r²SCAN+rVV10 shifted to the HSE06 gap gives Rb2CuGeCl5 (space group Cmc21) a refractive index at 589 nm (along a) of 1.93, a refractive index at 589 nm (along b) of 1.83 and a refractive index at 589 nm (along c) of 1.86.
r²SCAN gives PtCuZnAl (space group F-43m) a mean Bader charge (Pt) of -2.17 e, a mean Bader charge (Cu) of -0.23 e, a mean Bader charge (Zn) of 0.46 e and a mean Bader charge (Al) of 1.94 e.
r²SCAN + SOC predicts that ZrGeTe4 (space group Cmc21) (remark: The undoped crystal's own electrons and holes change the coefficient by 10 μV/K or more up to 10¹⁹ per cm³ at 600 K and up to 10¹⁹ at 900 K, and the second set's often at heavier doping and lower temperature too. Those values, of which some even have their sign reversed, hang on the gap, and on giving electrons and holes the same relaxation time. r2SCAN usually makes a gap too narrow. HSE06 gives these bands a gap of 0.62 eV) has a undoped conductivity over relaxation time (a, 300 K) of 0.00090 ×10¹⁸ per Ω m s, a undoped conductivity over relaxation time (a, 600 K) of 0.12 ×10¹⁸ per Ω m s, a undoped conductivity over relaxation time (a, 900 K) of 0.88 ×10¹⁸ per Ω m s, a undoped conductivity over relaxation time (b, 300 K) of 0.00054 ×10¹⁸ per Ω m s, a undoped conductivity over relaxation time (b, 600 K) of 0.060 ×10¹⁸ per Ω m s and a undoped conductivity over relaxation time (b, 900 K) of 0.35 ×10¹⁸ per Ω m s.
r²SCAN gives VMnFeCo (space group F4̄3m, cubic) a net moment of 1.24 μB per atom.
r²SCAN predicts that Ba₈InSn₂ (space group Immm, orthorhombic) has a plasma frequency of 1.32 eV, a rms Fermi velocity of 2.74 ×10⁵ m/s, a resistivity times mean free path of 83.2 ×10⁻¹⁶ Ω m², a lowest plasma frequency of 0.83 eV, a highest plasma frequency of 1.92 eV and a resistivity times mean free path along best axis of 42.3 ×10⁻¹⁶ Ω m².
r²SCAN+rVV10 predicts that Li₂Ca₃Zn₂P₄ (space group P3̄m1, trigonal) has a net moment of 0.00 μB per atom.
r²SCAN with HSE06 band edges gives the O vacancy in burpalite (Na₂CaZrSi₂O₇F₂) (site 4e at 0.13 0.52 0.23) (remark: further charges may be stable) a transition level above valence band (+2/0) of 3.69 eV and a transition level below conduction band (+2/0) of 3.04 eV.
r²SCAN predicts that Ni₅GeP (space group P4/mmm, tetragonal) has an electrons per atom (filled shells, Ni 3d) of 8.9, a band centre from the Fermi level (filled shells, Ni 3d) of -2.42 eV, an electrons per atom (filled shells, Ge 4s) of 1.5, a band centre from the Fermi level (filled shells, Ge 4s) of -10.30 eV, an electrons per atom (filled shells, Ge 4p) of 3.2 and a band centre from the Fermi level (filled shells, Ge 4p) of -5.03 eV.
r²SCAN predicts that KGaCr₂O₈ (space group P3̄, trigonal) has an energy above hull of 6 meV/atom, a cohesive energy of 4.74 eV/atom and a density of 3.33 g/cm³.
HSE06 + SOC predicts that holes in Ba2B10O17 (space group P-1) (remark: The holes are so heavy that they may hop rather than move in bands, which the calculation assumes) has a Seebeck coefficient at 900 K (doping 1e+18 per cm³) of 787 μV/K, a Seebeck coefficient at 900 K (doping 1e+19 per cm³) of 588 μV/K, a Seebeck coefficient at 900 K (doping 1e+20 per cm³) of 390 μV/K and a Seebeck coefficient at 900 K (doping 1e+21 per cm³) of 191 μV/K.
r²SCAN gives ZnIn (space group Pm3̄m, cubic) an absorption of a small sphere in water (400 to 700 nm) of 1.2 μm²/μm³ and an absorption of a small sphere in water (700 to 1350 nm) of 0.25 μm²/μm³.
r²SCAN with HSE06 band edges gives a Sn atom occupying a Bi lattice site in BiGaTeO₆ (space group P312, trigonal) (in the growth that favours it most) (remark: further charges may be stable) a formation energy with Fermi level at valence band top (charge 0) of 2.24 eV and a formation energy with Fermi level at valence band top (charge -1) of 4.21 eV.
r²SCAN gives the (111) facet of EuTl₃ (space group Pm3̄m, cubic) (top layer EuTl₃, then EuTl₃) a moment within spheres of topmost atoms (Eu) of 6.98 μB.
r²SCAN+rVV10 gives Ta₂PtSe₄S₂ (space group C2/m, monoclinic) an elastic constant (C46) of -2.7 GPa.
r²SCAN+U+rVV10 gives TlMnNpBr₆ (space group P3̄1c, trigonal) a distance to the next valence band of its spin of 0.00 eV.
r²SCAN predicts that Ge₅C (space group I4̄m2, tetragonal) has a volume of 18.8 Å³ per atom.